LaAgTa2O7 [I-4m2] / DFT-r2SCAN / highest linear electro-optical (Pockels) coefficient 1.32 pm/V / max. electro-optic FOM (n³r) 12.0 pm/V / maximum electro-optic figure of merit n³r/ε (ε along the field) 0.62 pm/V
monoclinic CsNa<sub>2</sub>Be<sub>6</sub>B<sub>5</sub>O<sub>15</sub> [C2] / DFT-r2SCAN / highest linear electro-optical (Pockels) coefficient 0.35 pm/V / max. electro-optic FOM (n³r) 1.27 pm/V / maximum electro-optic figure of merit n³r/ε (ε along the field) 0.22 pm/V
β-LiAsSe<sub>2</sub> / DFT-r2SCAN / highest linear electro-optical (Pockels) coefficient 24.4 pm/V / max. electro-optic FOM (n³r) 877 pm/V / maximum electro-optic figure of merit n³r/ε (ε along the field) 47.0 pm/V
trigonal magnesium carbonate [P321] / DFT-r2SCAN / highest linear electro-optical (Pockels) coefficient 0.63 pm/V / max. electro-optic FOM (n³r) 2.80 pm/V / maximum electro-optic figure of merit n³r/ε (ε along the field) 0.38 pm/V
rhombohedral TaAg<sub>3</sub>Se<sub>3</sub>S [R3m] / r2SCAN and r2SCAN+rVV10 / highest linear electro-optical (Pockels) coefficient 0.48 pm/V / max. electro-optic FOM (n³r) 5.33 pm/V / maximum electro-optic figure of merit n³r/ε (ε along the field) 1.00 pm/V
tetragonal silver aluminum selenide [P-4m2] / r2SCAN and r2SCAN+rVV10 / highest linear electro-optical (Pockels) coefficient 1.05 pm/V / max. electro-optic FOM (n³r) 16.2 pm/V / maximum electro-optic figure of merit n³r/ε (ε along the field) 1.93 pm/V
monoclinic BCBF [Cm] / DFT-r2SCAN / highest linear electro-optical (Pockels) coefficient 2.62 pm/V / max. electro-optic FOM (n³r) 12.8 pm/V / maximum electro-optic figure of merit n³r/ε (ε along the field) 1.00 pm/V
tetragonal cuprous oxide [I4<sub>1</sub>/amd] / DFT-r2SCAN / highest linear electro-optical (Pockels) coefficient 0.00 pm/V / max. electro-optic FOM (n³r) 0.00 pm/V / maximum electro-optic figure of merit n³r/ε (ε along the field) 0.00 pm/V
BaZnO2 [Pna21] / DFT-r2SCAN / highest linear electro-optical (Pockels) coefficient 8.02 pm/V / max. electro-optic FOM (n³r) 59.5 pm/V / maximum electro-optic figure of merit n³r/ε (ε along the field) 4.29 pm/V
tetragonal V<sub>2</sub>YLaO<sub>8</sub> [I-4m2] / DFT-r2SCAN / highest linear electro-optical (Pockels) coefficient 0.74 pm/V / max. electro-optic FOM (n³r) 5.26 pm/V / maximum electro-optic figure of merit n³r/ε (ε along the field) 0.38 pm/V
BaBPO5 [P3221] / DFT-r2SCAN / highest linear electro-optical (Pockels) coefficient 0.47 pm/V / max. electro-optic FOM (n³r) 2.17 pm/V / maximum electro-optic figure of merit n³r/ε (ε along the field) 0.28 pm/V
tetragonal Cu<sub>2</sub>BiLaO<sub>2</sub>S<sub>2</sub> [P4mm] / DFT-r2SCAN / highest linear electro-optical (Pockels) coefficient 20.3 pm/V / max. electro-optic FOM (n³r) 498 pm/V / maximum electro-optic figure of merit n³r/ε (ε along the field) 12.4 pm/V